Simulation summary

EAM (force field) predicts that A15 Ta3Au (Pm-3n) (+1% biaxial strain in the (001) plane) has a lowest zone-center optical phonon frequency (negative if imaginary) of 64.47 cm⁻¹.
PET-OMat-S (machine-learned potential) gives Ag1 Al4 Si1 (P4/mmm) a lowest zone-center optical phonon frequency (negative if imaginary) of 99.11 cm⁻¹.
PBEsol gives Cr1 N1 Zr1 (P4/nmm) a lowest zone-center optical phonon frequency (negative if imaginary) of 128.5 cm⁻¹.
PET-MAD-S 1.6 (machine-learned potential) predicts that Ge1 Nb2 Si2 Ti3 V1 (Amm2) has a lowest zone-center optical phonon frequency (negative if imaginary) of 125.3 cm⁻¹.